{"compound": "Au2Pd7Sr3", "space_group": "R-3m, #166", "method": "DFT (r2SCAN)", "DOS(EF) (with SOC) [per eV per atom]": 0.43}
{"compound": "Sn5Te6", "space_group": "R-3m, #166", "method": "r2SCAN+rVV10", "DOS(EF) (with SOC) [per eV per atom]": 0.41}
{"compound": "PtFe3Ti4", "space_group": "P4/mmm, #123", "method": "DFT (r2SCAN)", "DOS(EF) (with SOC) [per eV per atom]": 0.56, "cohesive energy with SOC [eV/atom]": 5.12}
{"compound": "InZn2AuSr", "space_group": "I4mm, #107", "method": "DFT (r2SCAN)", "DOS(EF) (with SOC) [per eV per atom]": 0.49}